Calculated properties

Formula, Symmetry, System, Functional, Remark, Result, lab value
trigonal PtTe5, P-3m1, -, r2SCAN+D4, -, ρ 7.96 g/cm3; energy relative to competing phases 57 meV/atom; DOS at the Fermi level 0.23 per eV per atom, -
monoclinic As2O5, P21/c, -, r2SCAN, -, ρ 4.78 g/cm3; energy relative to competing phases 60 meV/atom; E_coh 4.00 eV atom⁻¹, As2O5 (P212121): cohesive energy 4.32 eV per atom; As2O5 (phase not stated): density 4.32 g/cm³ (described as amorphous powder)
orthorhombic HgTe, Pnnm, -, r2SCAN+rVV10, -, ρ 8.23 g/cm3; E_coh 1.78 eV atom⁻¹, "HgTe (F-43m): cohesive energy 295 kJ/mol (heats of formation); HgTe (sphalerite, F-43m): density 8.0855 g/cm³ (298 K, X-ray density)"
cubic CTe2, Pa-3, under 2 GPa pressure, r2SCAN+rVV10, -, ρ 4.862 g/cm3; average nearest-neighbor distance 1.904 Å; shortest interatomic distance involving Te 1.904 Å, -
cubic V6OsCo, Pm-3, -, r2SCAN, -, ρ 8.876 g/cm3; average nearest-neighbor distance 2.397 Å; lattice constant a 4.700 Å; mean bond length between the Os site and its 12 nearest neighbours 2.634 Å, -
orthorhombic Rb2ZnSnO4, C2221, -, r2SCAN, -, ρ 4.75 g/cm3; energy relative to competing phases 48 meV/atom; E_coh 3.85 eV atom⁻¹, -
amorphous Al55Hf45 oxynitride with 20% N, -, -, r2SCAN+rVV10, a learned potential made the glass, mass density 6.587 g/cm3; Young's modulus (Y) 162.018 GPa; mean cation coordination number 5.171; mean bond distance 1.982 Å; formation energy relative to the pure elements -3.015 eV atom⁻¹, -
orthorhombic InTe2, Cmcm, -, r2SCAN+rVV10, elastically unstable, ρ 6.65 g/cm3, -
rhombohedral ordered Y2Hf0.5Zr1.5O7, R-3m, -, r2SCAN, -, ρ 5.950 g/cm3; average nearest-neighbor distance 2.126 Å; lattice constant a 7.408 Å; c lattice constant 18.17 Å; mean bond length between the Zr site and its 6 nearest neighbours 2.083 Å, -
tetragonal YBiSnO6, P42nm, -, r2SCAN+rVV10, -, ρ 7.03 g/cm3; energy relative to competing phases 79 meV/atom; E_coh 5.15 eV atom⁻¹, -
orthorhombic Li3Ti3Ta5Co8Si8, Amm2, -, r2SCAN, -, ρ 8.19 g/cm3; energy relative to competing phases 46 meV/atom; E_coh 5.54 eV atom⁻¹, -
Se0.83Ge0.17 glass, -, -, r2SCAN+rVV10, a learned potential made the glass, mass density 4.158 g/cm3; Young's modulus (Y) 11.897 GPa; average coordination number 2.343; mean bond distance 2.371 Å; formation energy relative to the pure elements -0.068 eV atom⁻¹, -
orthorhombic Zr2TaSn, Cmcm, -, r2SCAN, -, ρ 9.526 g/cm3; average nearest-neighbor distance 2.930 Å; lattice constant a 6.643 Å; cell parameter along the b axis 10.12 Å; c lattice constant 5.000 Å; mean bond length between the Zr site and its 12 nearest neighbours 3.121 Å, -
Ba2CuO2Se, P4/mmm, -, r2SCAN, -, ρ 6.18 g/cm3; energy relative to competing phases 18 meV/atom; E_coh 4.72 eV atom⁻¹, -
ilmenite-type MgGeO3, -, spin-unpolarized, r2SCAN, -, ρ 4.96 g/cm3; E_coh 5.15 eV atom⁻¹, "MgGeO3 (ilmenite, R-3): density 4.97 g/cm³"
trigonal NiMnTe3, P-3, -, r2SCAN+rVV10, -, ρ 6.24 g/cm3; energy relative to competing phases 28 meV/atom; E_coh 3.52 eV atom⁻¹; DOS at the Fermi level 0.37 per eV per atom, -